{"formula": "C17H16O2", "sg": "P-1, triclinic", "xc": "r²SCAN+rVV10", "mean Bader atomic volume of carbon [Å^3]": 10.3, "mean Bader atomic volume of hydrogen [Å^3]": 6.1, "mean Bader atomic volume of oxygen [Å^3]": 17.5}
{"formula": "LaHBr2", "sg": "P63/mmc, hexagonal", "xc": "evGW0@PBEsol", "computed Eg [eV]": 6.81}
{"formula": "Cu(100)/PrOI(001)", "xc": "r²SCAN+rVV10 with HSE06 band edges", "remark": "this method failed a lab check: a barrier's change between two metals on one substrate; 4f levels left out", "n-type Schottky barrier height [eV]": 1.16, "p-type Schottky barrier height [eV]": 3.16}
{"formula": "Ba3SiI2", "sg": "Fddd", "xc": "r²SCAN+rVV10 shifted to the HSE06 gap", "n(0)": 2.95, "ε∞": 8.68, "real refractive index (589 nm)": 2.46, "Δn (long-wavelength limit)": 0.075, "birefringence at a wavelength of 589 nm": 0.274, "threshold energy for direct absorption of 1 per micrometer [eV]": 0.71}
{"formula": "LiSi2N3", "sg": "Cmc21", "case": "electrons", "xc": "HSE06 with spin–orbit coupling", "thermopower at 900 K for a doping level of 1e+18 cm⁻³ [μV K⁻¹]": -764, "thermopower at 900 K for a doping level of 1e+19 cm⁻³ [μV K⁻¹]": -566, "thermopower at 900 K for a doping level of 1e+20 cm⁻³ [μV K⁻¹]": -373, "thermopower at 900 K for a doping level of 1e+21 cm⁻³ [μV K⁻¹]": -198}
{"formula": "KAuF4", "sg": "I4/mcm", "case": "electrons", "xc": "HSE06 with spin–orbit coupling", "thermopower at 600 K for a doping level of 1e+18 cm⁻³ [μV K⁻¹]": -797, "thermopower at 600 K for a doping level of 1e+19 cm⁻³ [μV K⁻¹]": -598, "thermopower at 600 K for a doping level of 1e+20 cm⁻³ [μV K⁻¹]": -400, "thermopower at 600 K for a doping level of 1e+21 cm⁻³ [μV K⁻¹]": -203}
{"formula": "Ce2CrIrP2O2", "sg": "P-4m2, tetragonal", "xc": "r2SCAN meta-GGA", "plasma frequency [eV]": 1.86, "square root of the mean-square Fermi velocity [×10⁵ m/s]": 1.75, "product of resistivity and mean free path [×10⁻¹⁶ Ω m²]": 32.2, "lowest plasma frequency ωp [eV]": 1.00, "maximum plasma frequency [eV]": 2.17, "resistivity–mean free path product along the best axis [×10⁻¹⁶ Ω m²]": 25.9}
{"formula": "zircon-type yttrium vanadate", "xc": "HSE06 hybrid DFT", "computed Eg [eV]": 4.49, "experimental value": "band gap 3.8 eV"}
{"formula": "NaPbB5O9", "sg": "P21/c, monoclinic", "xc": "r2SCAN meta-GGA", "computed minimum direct band gap [eV]": 5.09, "computed energy gap including spin-orbit interaction [eV]": 4.65}
{"formula": "PbCuF6", "sg": "P-1, triclinic", "xc": "r²SCAN+U", "computed minimum direct band gap [eV]": 2.04}
{"formula": "La3As2S", "sg": "Immm, orthorhombic", "xc": "r²SCAN+rVV10", "volume-normalised absorption cross-section of a small spherical particle in water over 400–700 nm [μm²/μm³]": 9.6, "volume-normalised absorption cross-section of a small spherical particle in water over 700–1350 nm [μm²/μm³]": 15}
{"formula": "Eu3As2S8", "sg": "R-3c", "case": "(01-12) surface, ending in 2 S over Eu, from the bulk band edges", "xc": "r²SCAN+rVV10", "surface EA [eV]": 3.64}
{"formula": "TmSbO4", "sg": "P-1, triclinic", "xc": "r2SCAN meta-GGA", "BTE-calculated LTC along the a axis at 300 K using r2SCAN [W/m·K]": 5.38, "component of the lattice thermal conductivity tensor along b at 300 K (DFT-r2SCAN, BTE) [W/m·K]": 4.69, "r2SCAN BTE lattice thermal conductivity along c at 300 K [W/m·K]": 3.82, "r2SCAN BTE mean free path Λ50 at 50% thermal conductivity accumulation at 300 K [nm]": 41.1, "mean κ_lat at 300 K with no phonon–isotope scattering (r2SCAN phonon BTE) [W/m·K]": 4.68, "4-phonon to total scattering rate ratio for heat-carrying modes (phonon BTE, r2SCAN, 300 K) [%]": 7.2}
{"formula": "Ta4CoP", "sg": "P4/mcc", "xc": "r2SCAN meta-GGA", "interband contribution to ε2 at 3 eV": 22, "interband contribution to ε2 at 5 eV": 13}
{"formula": "HfNi4Ir", "sg": "F-43m, cubic", "xc": "r2SCAN meta-GGA", "remark": "metallic, and in good metals electrons carry most of the heat", "B/G": 2.00, "speed of longitudinal sound waves [km/s]": 5.40, "shear sound velocity [km/s]": 2.96, "average speed of sound [km/s]": 3.30, "Debye temperature [K]": 424, "glass limit of κ_lat [W/m·K]": 1.2}
{"formula": "Hg2TeI", "sg": "Ima2, orthorhombic", "xc": "r²SCAN+rVV10", "bare intraband plasma frequency ħω_p [eV]": 3.17, "minimum principal-axis bare plasma energy ħω_p,min [eV]": 0.29, "lowest plasmon energy [eV]": 12.51, "solar absorptance at zero transmittance [%]": 60, "daylight transmission at 10 nm thickness [%]": 61, "width of the energy range where the principal components of Re ε differ in sign [eV]": 1.39}
{"formula": "orthorhombic iridium monosilicide", "case": "+4.5% axial strain along [010] at fixed cross-section", "xc": "OFR2", "D(E) averaged from about 0.2 eV below to about 0.2 eV above EF [states/eV per atom]": 0.521, "total energy per atom referenced to zero strain [meV per atom]": 17.56, "tension-positive uniaxial stress [GPa]": 8.159}
{"formula": "Zn7SnGe8O24", "sg": "Pm", "xc": "r²SCANh", "computed energy gap including spin-orbit interaction [eV]": 1.15, "mass density [g/cc]": 6.77, "formation energy with respect to competing phases [meV per atom]": 173}
{"formula": "Rh6BSb2", "sg": "C2/m, monoclinic", "xc": "r2SCAN meta-GGA", "magnitude of e²qQ/h at the Sb site [MHz]": 79.7, "frequency of the uppermost Sb NQR line [MHz]": 23.7}
{"formula": "PdTeO4", "sg": "C2/c, monoclinic", "xc": "PET-OMAD-S (machine-learned potential)", "frequency of the lowest Γ-point optical mode (negative values denote imaginary frequencies) [cm-1]": 98.96}
{"formula": "C11H8BrN3O", "sg": "P-1, triclinic", "xc": "r²SCAN+rVV10", "magnitude of e²qQ/h at the Br site [MHz]": 549, "frequency of the uppermost Br NQR line [MHz]": 275}
{"formula": "C4H12BrP", "sg": "P63mc, hexagonal", "xc": "r²SCAN+rVV10", "pressure derivative of the band gap [meV/GPa]": 299, "computed band-gap deformation potential dE_g/d ln V [eV]": -2.33, "computed slope of the minimum direct gap vs. ln(V/V0) [eV]": -2.37, "bulk modulus B [GPa]": 7.8}
{"formula": "antimony sesquioxide", "sg": "Pccn, orthorhombic", "case": "point defect Cu(i)", "xc": "r²SCAN with HSE06 band edges", "free-to-bound emission linewidth at 300 K (hole capture in charge state -1) [eV]": 0.49}
{"formula": "Hf3Fe4Al", "sg": "P4/mmm, tetragonal", "xc": "r2SCAN meta-GGA", "density of states at the Fermi energy [per eV per atom]": 0.32}
{"formula": "Au(110) contact to antimonene monolayer", "xc": "r²SCAN+rVV10", "unrelaxed work of separation W_sep [J/m2]": 1.088, "interface distance d [Å]": 2.36, "work function Φ of the contact [eV]": 5.062, "VL shift on addition of the two-dimensional layer [eV]": -0.803}
{"formula": "BiTiBO5", "sg": "C2/c, monoclinic", "xc": "r2SCAN meta-GGA", "atomic volume [A^3/atom]": 10.8}
{"formula": "Mg4Rh2Cu", "sg": "R-3m", "xc": "r2SCAN meta-GGA", "atomic volume [A^3/atom]": 16.6}
{"formula": "Fe13Ni3", "sg": "Amm2", "xc": "r2SCAN meta-GGA", "atomic volume [A^3/atom]": 11.6}
{"formula": "Bi2Te2O7", "sg": "C2/m", "case": "-2% uniaxial strain along [100]", "xc": "DFT (PBEsol)", "atomic volume [A^3/atom]": 16.3}
{"formula": "Zn6SSe2Te3", "sg": "P3m1", "xc": "r2SCAN meta-GGA", "lattice parameter along the a axis [Å]": 4.140, "unit cell dimension c [Å]": 20.25}
{"formula": "Hg2Ge2AsP3", "sg": "C2", "xc": "r2SCAN meta-GGA", "clamped-ion permittivity ε∞ computed with the r2SCAN functional": 16.27}
{"formula": "La2PtTe", "sg": "R3m, rhombohedral", "xc": "r²SCAN+rVV10", "plasma frequency [eV]": 1.53, "square root of the mean-square Fermi velocity [×10⁵ m/s]": 3.30, "product of resistivity and mean free path [×10⁻¹⁶ Ω m²]": 73.1, "lowest plasma frequency ωp [eV]": 0.94, "maximum plasma frequency [eV]": 1.75, "resistivity–mean free path product along the best axis [×10⁻¹⁶ Ω m²]": 56.9}